First-principles data

| Compound | Space group | Theory | Plasma frequency [eV] | Rms Fermi velocity [×10⁵ m/s] | Resistivity times mean free path [×10⁻¹⁶ Ω m²] | Lowest plasma frequency [eV] | Highest plasma frequency [eV] | Resistivity times mean free path along best axis [×10⁻¹⁶ Ω m²] |
|---|---|---|---|---|---|---|---|---|
| LaPd5 | Cmmm, No. 65 | r2SCAN | 3.76 | 5.11 | 19.4 | 3.63 | 3.92 | 17.7 |
| HfNi9Si2 | P4/mmm | r2SCAN | 2.22 | 2.27 | 27.1 | 2.20 | 2.23 | 26.3 |
| Pd6Ag5Al | Cmmm, No. 65 | r2SCAN | 5.44 | 9.75 | 16.6 | 5.29 | 5.57 | 16.1 |
| Cu5ZnAl2 | I4_1/amd, No. 141 | r2SCAN | 8.34 | 12.2 | 8.78 | 8.23 | 8.40 | 8.65 |
| TaWMo2 | Immm, No. 71 | r2SCAN | 6.89 | 8.96 | 9.75 | 6.59 | 7.12 | 9.01 |
| La2AgGeSe5 | Cmc21 | r²SCAN+rVV10 | 2.12 | 8.98 | 99.3 | 0.10 | 3.65 | 33.3 |
| PtAu5 | Cmmm, No. 65 | r2SCAN | 7.43 | 10.3 | 9.81 | 7.28 | 7.71 | 8.23 |
| Y3Pd2Zn9 | Immm, No. 71 | r2SCAN | 3.52 | 4.07 | 18.1 | 2.69 | 4.46 | 12.0 |
| Sr3Au4Bi4 | Immm, No. 71 | r²SCAN+rVV10 | 3.33 | 7.08 | 35.6 | 1.55 | 4.35 | 21.4 |
| K3LuB24 | Amm2, No. 38 | r2SCAN | 2.91 | 6.11 | 37.1 | 1.33 | 3.45 | 27.1 |
| Ca2GaGe2 | P4/mbm, No. 127 | r2SCAN | 3.84 | 5.62 | 20.9 | 3.13 | 4.14 | 20.1 |
| PdTi2S4 | C2/m | r2SCAN | 2.01 | 3.49 | 45.0 | 1.64 | 2.36 | 32.5 |
| Y2FeIrGa4 | Amm2, No. 38 | r2SCAN | 2.93 | 3.39 | 21.5 | 1.89 | 3.59 | 14.3 |
| Sc6SnS4 | Cmcm, No. 63 | r2SCAN | 2.33 | 2.74 | 28.0 | 1.94 | 2.90 | 19.2 |
| CaLa2MgO | P4/mmm, No. 123 | r²SCAN+rVV10 | 3.30 | 3.73 | 17.5 | 2.79 | 3.52 | 15.4 |
| LiY4ZnAl2 | R-3m, No. 166 | r2SCAN | 2.55 | 2.87 | 23.4 | 2.50 | 2.65 | 22.0 |